First-principles data

Mn3 Mo1 Pd12 (P4/mmm); r²SCAN; unit-cell volume (16 atoms) 237.8 Å³; volume per atom 14.86 Å³
Ni1 Pt2 Te6 (P-31m); SevenNet-0 (machine-learned potential); unit-cell volume (Z = 1) 232.9 Å³